Calculated properties

With r²SCAN, we obtain for Ta2GaSi [P63/mmc] a volume of the conventional unit cell of 139.3 Å³ and a number of formula units Z of 2.

With MACE-MPA-0 (machine-learned potential), we obtain for ScSr2TaO6 [Pmm2] a unit cell volume of 137.6 Å³ and a number of atoms in the cell of 10.

Calculations on RbLi2AsBr6 [R-3] with r²SCAN+SOC yield a unit cell volume (hexagonal axes, 30 atoms) of 978.7 Å³.

Calculations on Mg2Sc2AlGaO8 [Pm] with LDA yield a unit cell volume of 149.8 Å³ and a number of formula units Z of 1.

Calculations on Bi17Se2 [R-3m] with r²SCAN+rVV10 yield a unit cell volume (hexagonal axes) of 1943 Å³ and a number of formula units Z of 3.

With PBEsol, we obtain for SrAu2SnSeS3 [P1] a volume of the conventional unit cell of 202.4 Å³, a number of atoms in the cell of 8 and a volume per atom of 25.29 Å³.

Calculations on Y3FeMg5 [P-62m] with PBEsol (remark: not the ground state) yield a unit cell volume (9 atoms) of 216.6 Å³ and a volume per atom of 24.07 Å³.

With MS2, we obtain for C15 LuRh2 a volume of the conventional unit cell of 403.4 Å³ and a number of atoms in the cell of 24.

With r²SCAN, we obtain for LaCl3 [Fm-3m] a unit cell volume (16 atoms) of 360.2 Å³.

Calculations on Cs2SrI4 [I4/mmm] with r²SCAN+rVV10 yield a volume of the unit cell of 760.5 Å³ and a number of atoms in the cell of 14.

With r²SCAN, we obtain for Mg2Zn3S3Se2 [R3m] a unit cell volume (hexagonal axes) of 661.7 Å³ and a number of atoms in the cell of 30.

With r²SCAN+rVV10, we obtain for Mn4Pt2CuAg [C222] (remark: not the ground state) a cell volume V of 236.0 Å³, a number of atoms in the cell of 16 and a volume per atom of 14.75 Å³.

Calculations on Ir2Ga5 [C2/c] with r²SCAN yield a unit cell volume (Z = 4) of 453.6 Å³ and a volume per atom of 16.20 Å³.

Calculations on TaNbO5 [Cmcm] with PBEsol (remark: doubtful: this method may have relaxed the cell to another structure than the given one) yield a cell volume (28 atoms) of 524.2 Å³ and a volume per atom of 18.72 Å³.

Calculations on Sr2Au2MgO2Se2 [I4/mmm] with r²SCAN yield a unit cell volume (18 atoms) of 330.6 Å³.

With PET-OMat-S (machine-learned potential), we obtain for HfZrO4 [P4/mmm] a unit cell volume (6 atoms) of 66.12 Å³.